DFT results

LDA gives Hg4Sn2S5Te (P3m1) a unit cell volume of 261.4 Å³, a number of atoms in the cell of 12 and a volume per atom of 21.78 Å³.
PET-OMat-S+D3(BJ) (machine-learned potential) gives Al4Sb3P (P-43m) a cell volume V of 213.1 Å³ and a number of formula units Z of 1.